Simulation summary

Task: estimate the r2SCAN meta-GGA result for Os2VScB2 (P-62m).
Answer: cell volume (Z = 3) 209.3 Å³ and volume per atom 11.63 Å³

Q: What does r2SCAN meta-GGA give for Pb3Hg3S2Te4 (P3m1)?
A: The volume of the unit cell is 445.6 Å³ and the number of formula units Z is 1.

Task: estimate the DFT (PBEsol) result for NiCoCaGe2 (P42/mmc).
Answer: volume of the unit cell 158.8 Å³, number of formula units Z 2 and volume per atom 15.88 Å³

Task: estimate the PET-MAD-S 1.6 (machine-learned potential) result for Au2CdSiSeTe3 (P1).
Answer: unit-cell volume (Z = 2) 490.5 Å³

Q: What does r2SCAN+rVV10 give for Bi2VLu (C2/m)?
A: The volume of the conventional unit cell is 1463 Å³ and the number of atoms in the cell is 56.

Task: estimate the r2SCAN meta-GGA result for In3Pd4La2 (Cmce).
Answer: unit cell volume 780.1 Å³ and number of atoms in the cell 36

Q: What does r2SCAN meta-GGA give for Ti2ZrSc2C4 (C2/m)?
A: The unit-cell volume (18 atoms) is 237.4 Å³.

Q: What does WC give for HgMgSi2O6 (R3)?
A: The unit cell volume (hexagonal axes) is 297.4 Å³, the number of formula units Z is 3 and the volume per atom is 9.914 Å³.

Task: estimate the r2SCANh result for Ba2TeO5 (C2/c).
Answer: unit cell volume (Z = 4) 506.6 Å³ and volume per atom 15.83 Å³

Task: estimate the PBE+D3(BJ) result for selenium (P3121).
Answer: unit cell volume 73.19 Å³ and number of atoms in the cell 3

Q: What does r2SCAN meta-GGA give for Ru2HoSi2 (I4/mmm)?
A: The unit cell volume (10 atoms) is 163.7 Å³.

Q: What does DFT (PBE) give for AlWTa (P3m1)?
A: The volume of the conventional unit cell (3 atoms) is 49.92 Å³ and the volume per atom is 16.64 Å³.

Task: estimate the PET-MAD-S 1.6 (machine-learned potential) result for ditantalum nitride (P-31m).
Answer: unit-cell volume 120.1 Å³ and number of atoms in the cell 9

Q: What does r2SCAN+rVV10 give for VNi2 (I4/mmm)?
A: The volume of the unit cell is 67.11 Å³ and the number of formula units Z is 2.

Q: What does r2SCAN meta-GGA give for K6BrF5 (C2/m)?
A: The unit cell volume is 519.6 Å³, the number of formula units Z is 2 and the volume per atom is 21.65 Å³.

Q: What does r2SCAN meta-GGA give for cubic BaFeO3 (Pm-3m)?
A: The unit cell volume is 61.15 Å³, the number of formula units Z is 1 and the volume per atom is 12.23 Å³.

Q: What does PET-OMat-S (machine-learned potential) give for PtNiSi (P4/nmm)?
A: The unit cell volume (Z = 2) is 77.35 Å³.

Q: What does MACE-MPA-0 (machine-learned potential) give for Mn3Fe2Co3 (Pmm2)?
A: The unit-cell volume (Z = 1) is 86.20 Å³.

Task: estimate the r2SCAN meta-GGA result for Bi5Ti2O12 (C2/m).
Answer: unit-cell volume (38 atoms) 533.4 Å³

Task: estimate the WC result for wurtzite aluminum antimonide.
Answer: unit cell volume (Z = 2) 118.6 Å³

Q: What does rev-vdW-DF2 give for La4Sn3PbO4 (I4mm)?
A: The unit cell volume is 561.7 Å³, the number of atoms in the cell is 24 and the volume per atom is 23.40 Å³.

Task: estimate the r2SCAN+rVV10 result for In3Se4 (R-3m).
Answer: unit cell volume (hexagonal axes, 21 atoms) 528.8 Å³

Task: estimate the rev-vdW-DF2 result for AlZnCuTi (F-43m).
Answer: unit cell volume 229.4 Å³, number of formula units Z 4 and volume per atom 14.34 Å³

Q: What does r2SCAN meta-GGA give for Y2Zr2BiSb (Cmcm)?
A: The volume of the unit cell (Z = 4) is 623.5 Å³.

Task: estimate the MACE-MPA-0+D3(BJ) (machine-learned potential) result for lithium hydroxide (P4/nmm).
Answer: cell volume V (Z = 2) 53.22 Å³ and volume per atom 8.871 Å³

Q: What does r2SCAN meta-GGA give for V28O43 (P2)?
A: The unit-cell volume is 733.4 Å³ and the number of formula units Z is 1.

Task: estimate the HSE06 hybrid DFT result for sodium hydrosulfide (P21/m).
Answer: unit-cell volume (Z = 2) 103.9 Å³

Task: estimate the r2SCAN+U result for NiCs2I4 (I4/mmm).
Answer: unit-cell volume (14 atoms) 611.0 Å³ and volume per atom 43.64 Å³

Task: estimate the r2SCAN meta-GGA result for SrCu2Ge2 (I4/mmm).
Answer: volume of the unit cell (10 atoms) 184.3 Å³

Q: What does r2SCAN meta-GGA give for lutetium tantalate (P-4m2)?
A: The conventional cell volume (Z = 1) is 66.01 Å³.

Task: estimate the r2SCAN+rVV10 result for GaLiGeSe4 (I-4).
Answer: unit cell volume (Z = 2) 346.9 Å³ and volume per atom 24.78 Å³

Q: What does SevenNet-0 (machine-learned potential) give for RePbF6 (R-3m)?
A: The unit cell volume (hexagonal axes) is 351.5 Å³ and the number of formula units Z is 3.